rhombohedral CrMo$_7$S$_{14}$ (No. 146) was studied in a learned potential, on slabs that it relaxed and DFT didn't, where its mean surface energy γ of the equilibrium morphology (slabs relaxed by ML force field, not by DFT) equals 0.72 J m-2, its fractional contribution of the dominant facet family to the Wulff surface area, using MLFF-relaxed rather than DFT-relaxed slabs equals 54 %, its equilibrium morphology flatness from MLFF-optimised slabs without DFT re-optimisation equals 3.36, its Wulff shape elongation (MLIP-relaxed slabs, no DFT relaxation) equals 1 and its sphericity Ψ of the Wulff construction from slabs optimized with a machine-learned interatomic potential and not with DFT equals 0.75.
trigonal Ba$_3$Ga$_2$HfO$_8$ (No. 164) was studied in r²SCAN, where its C11 equals 196 GPa, its C12 equals 62.4 GPa, its C13 equals 52.5 GPa, its C33 equals 238 GPa, its C44 equals 38.5 GPa and its C14 equals -7.5 GPa.
Within r²SCAN, trigonal ordered In$_{0.25}$Ga$_{0.75}$Te$_{0.5}$S$_{0.5}$ (No. 156) is found to have a conduction-band effective mass of 0.18 m_e.
A chemically disordered alloy of Zn$_{0.1}$Cd$_{0.9}$SnAs$_2$ (No. 122) was studied in r²SCAN+rVV10, where its heat of formation equals -0.18 eV per atom.